First-principles data

Ir$_4$Sc$_3$Y [P4/mmm] | DFT (r2SCAN) (remark: metallic, and in good metals electrons carry most of the heat) | bulk-to-shear modulus ratio 2.79 | longitudinal sound velocity 4.58 km s⁻¹ | transverse speed of sound 2.26 km s⁻¹ | mean acoustic wave velocity 2.53 km s⁻¹ | Debye temperature 291 K | minimum phonon thermal conductivity 0.75 W/(m K)
Mg$_2$NiPd$_9$ [P4/mmm] | r2SCAN + spin-orbit coupling | net spin magnetization 0.14 T
Al$_4$Fe$_5$Si [P4/mmm] | PET-OMat-S (machine-learned potential) | C$_{44}$ 133.8 GPa | Poisson's ratio (Voigt–Reuss–Hill average) 0.273 | polycrystalline longitudinal sound velocity 7.114 km s⁻¹ | polycrystalline transverse sound velocity 3.977 km s⁻¹ | elastic-constant Debye temperature T$_D$ 582.8 K
AgBaMg$_4$Zn$_2$ [R-3m] | DFT (r2SCAN) | average Ba Bader charge 1.08 e | average Mg Bader charge 1.21 e | average Ag Bader charge -2.29 e | average Zn Bader charge -1.81 e